Simulation summary

formula & space group & case & method & remark & result & measured \\
\hline
ThGeS & I4/mmm, No. 139 & - & r²SCAN+rVV10, for the best-conducting or the mean polarisation & above a zero of ε1 at 1.74 eV that is too damped to count & energy of the lowest plasmon for the best-conducting or the mean polarisation 17.55 eV & - \\
WPt & Amm2 & - & WC & - & density of states within about 0.2 eV of the Fermi level 0.570 states/eV per atom & - \\
CaCuAs$_{2}$ & Cmcm, No. 63 & - & r2SCAN & - & permittivity at 633 nm (ε1) 0.41; permittivity at 633 nm (ε2) 7.7 & - \\
Mg$_{2}$Sn$_{3}$O$_{8}$ & C2/m, No. 12 & at 600 K & r2SCAN & - & lattice thermal conductivity 5.9 W/(m K); isotopically pure lattice thermal conductivity 6.0 W/(m K); lattice thermal conductivity in 100 nm grains 4.1 W/(m K); lattice thermal diffusivity 1.9 mm²/s; isochoric heat capacity 3.08 MJ/(m³ K); heat capacity weighted anharmonic linewidth percent of frequency 3.7 & - \\
Ba$_{2}$ZnSbP & P2$_{1}$/m, No. 11 & at 300 K & r²SCAN+rVV10 & - & lattice thermal conductivity 1.8 W/(m K); isotopically pure lattice thermal conductivity 1.9 W/(m K); lattice thermal conductivity in 100 nm grains 1.4 W/(m K); lattice thermal diffusivity 1.5 mm²/s; isochoric heat capacity 1.19 MJ/(m³ K); heat capacity weighted anharmonic linewidth percent of frequency 1.6 & - \\
Tl$_{2}$MgMnF$_{6}$ & Fm$\bar{3}$m, No. 225 & - & r²SCAN with spin–orbit coupling & - & magnetic anisotropy constant -0.035 MJ/m³; magnetic anisotropy energy -0.031 meV per magnetic atom & - \\
C$_{12}$H$_{8}$CuI$_{2}$N$_{2}$O$_{4}$ & P2$_{1}$/c, No. 14 & - & r²SCAN+rVV10 & - & shear modulus 8.0 GPa; Young's modulus 21.2 GPa; Poisson ratio 0.32; density 2.46 g/cm³; hydrostatic bulk modulus 15.1 GPa; universal anisotropy index 20 & - \\
neodymium aluminate & R$\bar{3}$c, No. 167 & - & r2SCAN & - & shear modulus 128 GPa; Young's modulus 318 GPa; Poisson ratio 0.24; density 6.86 g/cm³; hydrostatic bulk modulus 207 GPa; universal anisotropy index 0.42 & density = 6.89 g/cm³ (perovskite, from unit-cell volume) \\